First-principles data

## tetragonal Gd<sub>2</sub>La<sub>2</sub>O<sub>7</sub>S<sub>3</sub>Si<sub>2</sub> (I4<sub>1</sub>/amd)
r2SCAN+U ΔSCF, scaled to measurement results
estimated energy of the first Ce³⁺ 4f–5d absorption band: 3.37 eV

## BaLa2ZnO5 (I4/mcm)
r2SCAN+U ΔSCF, scaled to measurement results
estimated energy of the first Ce³⁺ 4f–5d absorption band: 2.71 eV

## β-YDS
r2SCAN+U ΔSCF, scaled to measurement results
estimated energy of the first Ce³⁺ 4f–5d absorption band: 3.52 eV